Simulation summary

Task: estimate the r2SCAN meta-GGA result for CoAu2Sn4 (C2/m).
Answer: energy above the convex hull 27 meV per atom, atomisation energy per atom 3.57 eV atom⁻¹, density of states at the Fermi level 0.41 per eV per atom, Sommerfeld constant without mass enhancement 6.72 mJ/(mol K²), density 10.13 g/cm^3 and formation enthalpy with spin-orbit coupling -0.064 eV atom⁻¹

Task: estimate the r2SCAN meta-GGA result for Sc2Ti (C2/m, No. 12).
Answer: energy above the convex hull 64 meV per atom, atomisation energy per atom 4.18 eV atom⁻¹, density of states at the Fermi level 0.65 per eV per atom, Sommerfeld constant without mass enhancement 4.56 mJ/(mol K²) and density 3.41 g/cm^3

Q: What does r2SCAN meta-GGA give for Nb6Mo5Si (Immm)?
A: The energy above the convex hull is 87 meV per atom, the atomisation energy per atom is 6.13 eV atom⁻¹, the density of states at the Fermi level is 0.56 per eV per atom, the Sommerfeld constant without mass enhancement is 15.7 mJ/(mol K²) and the density is 8.92 g/cm^3.

Task: estimate the r2SCAN meta-GGA result for BaRhGe2 (Cmcm, No. 63).
Answer: energy above the convex hull 114 meV per atom, atomisation energy per atom 4.45 eV atom⁻¹, density of states at the Fermi level 0.51 per eV per atom, Sommerfeld constant without mass enhancement 4.76 mJ/(mol K²) and density 7.01 g/cm^3

Task: estimate the r2SCAN meta-GGA result for Na4Mn3TaS8 (R-3m, No. 166).
Answer: energy above the convex hull 29 meV per atom, atomisation energy per atom 4.06 eV atom⁻¹, density of states at the Fermi level 0.33 per eV per atom, Sommerfeld constant without mass enhancement 12.5 mJ/(mol K²), density 3.76 g/cm^3 and formation enthalpy with spin-orbit coupling -1.214 eV atom⁻¹

Q: What does r2SCAN meta-GGA give for VPt6Sb (P4/mmm, No. 123)?
A: The energy above the convex hull is 72 meV per atom, the atomisation energy per atom is 5.50 eV atom⁻¹, the density of states at the Fermi level is 0.68 per eV per atom, the Sommerfeld constant without mass enhancement is 12.88 mJ/(mol K²), the density is 17.69 g/cm^3 and the formation enthalpy with spin-orbit coupling is -0.305 eV atom⁻¹.

Task: estimate the r2SCAN+U result for MgW4O12 (P-42m, No. 111).
Answer: energy above the convex hull 113 meV per atom, density of states at the Fermi level 0.13 per eV per atom, Sommerfeld constant without mass enhancement 5.1 mJ/(mol K²), density 7.40 g/cm^3 and DOS at EF with SOC 0.13 per eV per atom

Task: estimate the r2SCAN meta-GGA result for TmAuAl (Pnma) (remark: 4f levels left out).
Answer: energy above the convex hull 5 meV per atom, density of states at the Fermi level 0.47 per eV per atom, Sommerfeld constant without mass enhancement 3.33 mJ/(mol K²), density 10.89 g/cm^3 and formation enthalpy with spin-orbit coupling -0.894 eV atom⁻¹